## cubic Dy$_{2}$O$_{3}$(110)/cubic Y$_{2}$O$_{3}$(110)
r2SCAN+rVV10 results
ideal work of separation: 3.09 J m⁻²
closest atomic contact across the interface: 2.24 Å
interfacial dipole energy: -0.103 eV

## Y-Au-Bi compound Y$_{3}$Au$_{3}$Bi$_{4}$ (I$\bar{4}$3d, cubic), gold self-interstitial, in the growth that favours it most
r2SCAN+rVV10 with HSE06 band edges results
formation energy at the VBM for charge state +1: 0.15 eV
formation energy at the VBM for charge state 0: 0.89 eV
formation energy at the VBM for charge state -1: 2.33 eV

## Ag2 Cu1 P1 Te4 (I$\bar{4}$, tetragonal), at 300 K
r2SCAN+rVV10 results
ω at 50% κ$_{ph}$ accumulation (100 nm grains): 32 cm^-1
ω at 90% κ$_{ph}$ accumulation (100 nm grains): 99 cm^-1

## gadolinium tungsten oxide Gd$_{2}$WO$_{6}$ (P2/c, monoclinic)
r2SCAN and HSE06 results
maximum polar LO phonon wavenumber: 850 cm^-1